Simulation summary

| crystal | space group | theory | result |
|---|---|---|---|
| cubic cesium lithium antimonide (CsLi$_{2}$Sb) | #225 | HSE12 | conventional cell volume 445.4 Å³; number of atoms in the cell 16 |
| tetragonal cobalt palladium copper oxide (CoPd$_{2}$CuO) | #123 | PBEsol | conventional cell volume 62.91 Å³; number of formula units Z 1; volume per atom 12.58 Å³ |
| MoZnGa3 | R-3m | r2SCAN | conventional cell volume (hexagonal axes) 301.2 Å³; number of atoms in the cell 15 |
| tetragonal lanthanum silicide (La$_{5}$Si$_{3}$) | #140 | PBE | conventional cell volume (Z = 4) 893.8 Å³; volume per atom 27.93 Å³ |